Calculated properties

- Ge1 Ni2 Si1 [P4/nmm], under biaxial strain of -3% in the (001) plane: PET-OMat-S (machine-learned potential) ΔE vs. the undeformed cell 16.95 meV/atom, mean in-plane stress σ∥ (positive = tensile) -7.453 GPa
- Cu1 K1 O1 [I4/mmm], under biaxial strain of -3% in the (001) plane: PBEsol ΔE vs. the undeformed cell 9.666 meV/atom, mean in-plane stress σ∥ (positive = tensile) -2.843 GPa
- Al1 Ga1 N1 P1 [P1], under uniaxial strain of +2.25% in the [100] direction, other dimensions fixed: r2SCAN ΔE vs. the undeformed cell 4.783 meV/atom, axial stress under uniaxial loading (tensile positive) 4.423 GPa
- F3 K3 O3 Te1 [R3], under biaxial strain of -3% in the (0001) plane: PBEsol ΔE vs. the undeformed cell 7.031 meV/atom, mean in-plane stress σ∥ (positive = tensile) -2.043 GPa
- SiGe [R-3m], +3% biaxial strain in the (11-20) plane, other dimensions held: PBEsol ΔE vs. the undeformed cell 22.67 meV/atom, mean in-plane stress σ∥ (positive = tensile) 5.309 GPa
- Co2 Mg3 Y2 [C2/m], under biaxial strain of +4.5% in the (010) plane: MACE-MPA-0 (machine-learned potential) ΔE vs. the undeformed cell 8.147 meV/atom, mean in-plane stress σ∥ (positive = tensile) 1.274 GPa
- Cd1 Pb3 Se4 [C2/m], -2.25% biaxial (010) strain at constant perpendicular cell length: SevenNet-0 (machine-learned potential) ΔE vs. the undeformed cell 9.997 meV/atom, mean in-plane stress σ∥ (positive = tensile) -2.686 GPa
- Zr3SSe3Te2 [P3m1], +2.4% biaxial strain in the (0001) plane, other dimensions held: r²SCAN+D3(BJ) ΔE vs. the undeformed cell 10.37 meV/atom, mean in-plane stress σ∥ (positive = tensile) 2.514 GPa
- Ga2 Se1 Y2 [R3̄m], under biaxial strain of -3% in the (0001) plane: PET-MAD-S 1.6 (machine-learned potential) ΔE vs. the undeformed cell 22.19 meV/atom, mean in-plane stress σ∥ (positive = tensile) -5.379 GPa
- PbO [Pnma], -3% biaxial strain in the (100) plane, other dimensions held: r²SCAN+rVV10 ΔE vs. the undeformed cell 9.979 meV/atom
- Al1 Ga2 N4 Sc1 [Pm], under +6.75% shear between [100] and [010]: PBEsol ΔE vs. the undeformed cell 12.83 meV/atom, τ 5.115 GPa
- Ag1 Bi3 S6 [P1̄], [010] axis strained uniaxially by +0.8%: PET-OMat-S (machine-learned potential) ΔE vs. the undeformed cell 0.282 meV/atom, axial stress under uniaxial loading (tensile positive) 0.465 GPa
- Mo2 S1 Se7 W2 [Cm], [001] axis strained uniaxially by -0.5%: r²SCAN+D3(BJ) ΔE vs. the undeformed cell 0.301 meV/atom, axial stress under uniaxial loading (tensile positive) -0.957 GPa
- silver (Ag), under biaxial strain of +1.5% in the (111) plane: PET-MAD-S 1.6 (machine-learned potential) ΔE vs. the undeformed cell 3.571 meV/atom, mean in-plane stress σ∥ (positive = tensile) 2.080 GPa
- tetragonal silicon disulfide, under +1.2% shear between [110] and [001]: r2SCAN ΔE vs. the undeformed cell 0.365 meV/atom, τ 0.434 GPa
- stannite-type Cu₂HgSnSe₄, under +4.5% shear between [001] and [110]: LDA ΔE vs. the undeformed cell 4.690 meV/atom, τ 1.411 GPa
- Pb1 Se1 Sn1 Te1 [P4mm], under uniaxial strain of +3% in the [001] direction, other dimensions fixed: PET-MAD-S 1.6 (machine-learned potential) ΔE vs. the undeformed cell 5.136 meV/atom, axial stress under uniaxial loading (tensile positive) 1.543 GPa
- C40 chromium disilicide, [0001] axis strained uniaxially by +1%: PBEsol ΔE vs. the undeformed cell 1.330 meV/atom, axial stress under uniaxial loading (tensile positive) 3.733 GPa
- Bi1 Ga1 Na1 [C2/m], under +3.6% shear between [100] and [010]: PET-OMat-S (machine-learned potential) (remark: doubtful: it relaxed to a cell whose proportions differ from the given one's by over 8%) ΔE vs. the undeformed cell 0.779 meV/atom, τ 0.238 GPa
- S4 Te1 Zr1 [P2/m], under +3.6% shear between [100] and [010]: LDA ΔE vs. the undeformed cell 1.275 meV/atom, τ 0.510 GPa
- rock-salt zinc oxide [Fm3̄m], [001] axis strained uniaxially by +1%: rigid-ion Morse (force field) ΔE vs. the undeformed cell 0.687 meV/atom, axial stress under uniaxial loading (tensile positive) 2.374 GPa
- Co3 Pt1 [I4/mmm], [001] axis strained uniaxially by -4.5%: PBEsol (remark: doubtful) ΔE vs. the undeformed cell 14.46 meV/atom
- copper metasilicate (CuSiO₃) [Pmma], under biaxial strain of -1% in the (001) plane: SevenNet-0+D3(BJ) (machine-learned potential) (remark: not the ground state) ΔE vs. the undeformed cell 1.027 meV/atom, mean in-plane stress σ∥ (positive = tensile) -1.454 GPa
- Sc4Pt3Zn [P4/mmm], +1.6% biaxial strain in the (001) plane, other dimensions held: r2SCAN (remark: doubtful) ΔE vs. the undeformed cell 8.083 meV/atom
- Cu1 La1 Li1 Pd1 [R3m], under +1.2% shear between [112̄0] and [11̄00]: PET-OMat-S (machine-learned potential) ΔE vs. the undeformed cell 0.247 meV/atom, τ 0.318 GPa
- Si7 Sn3 [I4̄m2], under biaxial strain of -1% in the (001) plane: HSE06 ΔE vs. the undeformed cell 2.141 meV/atom, mean in-plane stress σ∥ (positive = tensile) -1.428 GPa
- Sn5GeSi4C2 [Cm], -1% biaxial strain in the (001) plane: HSE06 ΔE vs. the undeformed cell 2.735 meV/atom, mean in-plane stress σ∥ (positive = tensile) -2.058 GPa
- CdSnSiO5 [C2/c], -2.4% uniaxial strain along [001], other dimensions held: r²SCAN+SOC ΔE vs. the undeformed cell 4.905 meV/atom, axial stress under uniaxial loading (tensile positive) -5.484 GPa
- Ge1 Pd7 [Fm3̄m], under biaxial strain of +1.2% in the (001) plane: GFN1-xTB (tight binding) ΔE vs. the undeformed cell 0.167 meV/atom, mean in-plane stress σ∥ (positive = tensile) 0.435 GPa
- Al1 Ga1 N2 [R3m], under biaxial strain of +2% in the (0001) plane: PBEsol ΔE vs. the undeformed cell 12.02 meV/atom, mean in-plane stress σ∥ (positive = tensile) 8.674 GPa
- Ni3 Pb4 Pd1 Pt4 [I4mm], under biaxial strain of +1.5% in the (100) plane: PET-OMat-S (machine-learned potential) ΔE vs. the undeformed cell 1.382 meV/atom, mean in-plane stress σ∥ (positive = tensile) 0.709 GPa
- Ga2 In1 La1 Pd1 [Imm2], +4.5% biaxial (100) strain at constant perpendicular cell length: SevenNet-l3i5 (machine-learned potential) ΔE vs. the undeformed cell 42.84 meV/atom, mean in-plane stress σ∥ (positive = tensile) 6.166 GPa